Calculated properties

compound, symmetry, functional, remark, magnetic moment per formula unit [μB]
(NO)(ClF4), I4cm, HSE06+D3, -, 0.00
BaSrRu2O6, Imm2, PBE, another spin order may be lower, 3.85
SrPdSn3, I4mm, r²SCAN, -, 0.00
CoIn8, P-62m, r²SCAN, the magnetic order is undecided, 0.00
tau-MnAl, P4/mmm, r²SCAN, -, 0.00
PtCo5Al6, Cmmm, r²SCAN, -, 2.45
takedaite (Ca3(BO3)2), -, r²SCAN, -, 0.00
V2ZnC MAX phase, -, PBE, -, 0.00